First-principles data

Formula & Space group & Case & Method & Remark & Result \\
\hline
In2Te2Se & Cc & at 600 K & r2SCAN+rVV10 & - & lattice thermal conductivity (a) 0.95 W/(m K); lattice thermal conductivity (b) 0.65 W/(m K); lattice thermal conductivity (c) 0.95 W/(m K) \\
CdMg$_2$ZnSeTe$_3$ & Amm2 & - & r²SCAN & - & lowest optical phonon at the zone centre (negative if imaginary) 30.98 cm⁻¹ \\
PtTe2 & P-3m1 & - & GGA-PBEsol & - & phonon-limited resistivity at 300 K along the best direction, with spin-orbit coupling 19.61 μΩ cm; ratio of the highest to the lowest resistivity by direction, with spin-orbit coupling 1.22; phonon-limited resistivity at 77 K by Ziman's formula, with spin-orbit coupling 3.92 μΩ cm; rise of the phonon-limited resistivity with temperature at 300 K, with spin-orbit coupling 0.350 % per K; Drude lifetime of the electrons at 300 K, with spin-orbit coupling 11.4 fs; plasma energy in PBEsol, with spin-orbit coupling 4.54 eV \\
amorphous germanium-arsenic-antimony-sulfur (21 at.% Ge, 14 at.% As, 27 at.% Sb and 38 at.% S) & - & - & r2SCAN+rVV10 & a learned potential made the glass & density 4.38 g/cm³ \\
Sr$_2$TiPbO$_6$ & P2$_1$/c & neutral O vacancy (V$_\text{O}$) (site 3 of 3), 40-atom supercell, referenced to the pure elements & BEEF-vdW & doubtful: it includes the strain energy of another functional's geometry & defect formation energy 1.94 eV \\
Y3Cu4Sn2Si2 & Immm & - & r²SCAN & - & resistivity times mean free path along worst axis 53.9 ×10⁻¹⁶ Ω m² \\
Y$_6$NS$_5$ & C2/m & - & r²SCAN & - & electrons per atom (filled shells, Y 4d) 1.9; band centre from the Fermi level (filled shells, Y 4d) -3.59 eV; electrons per atom (filled shells, N 2p) 4.1; band centre from the Fermi level (filled shells, N 2p) -4.08 eV; electrons per atom (filled shells, S 3p) 4.6; band centre from the Fermi level (filled shells, S 3p) -5.43 eV \\
UCo$_2$In & Fm$\bar{3}$m & - & r²SCAN & doubtful & net moment 0.56 μB/atom \\
zinc hexafluorostannate (01$\bar{1}$2) on a rhombohedral alumina(11$\bar{2}$3) substrate & - & - & r2SCAN+rVV10 & - & work of separation 1.12 J/m²; shortest distance across 1.80 Å; interface dipole 0.200 eV \\
Rb$_3$Na$_2$RhF$_9$ & P$\bar{3}$m1 & - & r²SCAN & - & energy of formation -2.62 eV/atom \\
In9GaBi2 & P4/mmm & - & r²SCAN & - & states at the Fermi level per eV per atom of its element (In 5s) 0.11; states at the Fermi level per eV per atom of its element (In 5p) 0.24; states at the Fermi level per eV per atom of its element (Ga 4s) 0.047; states at the Fermi level per eV per atom of its element (Ga 4p) 0.36; states at the Fermi level per eV per atom of its element (Bi 6s) 0.045; states at the Fermi level per eV per atom of its element (Bi 6p) 0.46 \\
In0.0625Ga0.9375P0.375Sb0.625/InP on InP(001) & - & - & HSE06 + spin-orbit coupling & - & hole barrier from the first layer into the second 0.824 eV; calculated first layer's gap 0.857 eV; calculated second layer's gap 1.384 eV \\
BaPd2P4 & I4/mmm & - & r²SCAN & - & absorption of a small sphere in water (400 to 700 nm) 18 μm²/μm³; absorption of a small sphere in water (700 to 1350 nm) 7.8 μm²/μm³ \\
YSc$_5$Ga$_6$ & Immm & - & r²SCAN & - & plasma frequency 3.74 eV; rms Fermi velocity 5.08 ×10⁵ m/s; resistivity times mean free path 20.5 ×10⁻¹⁶ Ω m²; lowest plasma frequency 3.67 eV; highest plasma frequency 3.85 eV; resistivity times mean free path along best axis 19.6 ×10⁻¹⁶ Ω m² \\
HoAgPb & P6$_3$mc & (10$\bar{1}$2) surface, outermost layer Ag, subsurface Pb & r²SCAN & - & work function 3.87 eV \\
NbRuPd & Cmcm & - & r²SCAN & - & interband ε2 (0.5 eV) 59; interband ε2 (0.75 eV) 34; interband ε2 (1 eV) 25; interband ε2 (1.25 eV) 29; interband ε2 (1.5 eV) 37; interband ε2 (2 eV) 39 \\